Calculated properties

At the DFT (PBEsol) level, Li$_{4}$CaAs$_{2}$ (space group R$\bar{3}$m, no. 166) shows an effective mass of electrons of 0.38 m0.
At the r2SCAN+rVV10 level, Au(110) (Fm$\bar{3}$m) on an Y$_{3}$Al$_{5}$O$_{12}$(110) (Ia$\bar{3}$d) substrate shows a shortest film–substrate distance of 2.09 Å.
According to DD-RSH-CAM, the point defect V$_\text{O}$ in norsethite BaMg(CO$_{3}$)$_{2}$ (space group R$\bar{3}$c, no. 167) has an ε(+2/0) − E$_{v}$ of 4.81 eV, an E$_{c}$ − ε(+2/0) of 4.26 eV, an ε(0/-1) − E$_{v}$ of 7.43 eV, an E$_{c}$ − ε(0/-1) of 1.64 eV, an ε(-1/-2) − E$_{v}$ of 8.36 eV and an E$_{c}$ − ε(-1/-2) of 0.71 eV.
At the DFT (PBEsol) level, PdZn$_{5}$(110) surface (space group Amm2, no. 38) (7.0-Å-thick slab) shows an avg. NN distance r$_{NN}$ of 2.528 Å, an extent of the slab's atomic coordinates along the surface normal of 5.064 Å and a min. internuclear distance of 2.487 Å.